Simulation summary

Compound & Symmetry & Theory & Incompressibility [GPa] \\
\hline
Cd2Mg4S5O & Cm & PBEsol & 62 \\
LiGeNO & R3m & PBEsol & 105 \\
Rh₂LaP₂ & P4/nmm & r2SCAN & 162 \\
Sc2Ru4Ga3 & C2/m & r2SCAN & 164 \\
Zr₄NaTe₂Se₆ & C2/m & r2SCAN & 24 \\
PtBaSi₃ & I4mm & r2SCAN & 96 \\
Cs₆OS₂ & P3̄m1 & PBEsol & 19 \\
AlCaSiO₄F & C2/c & r2SCAN & 140 \\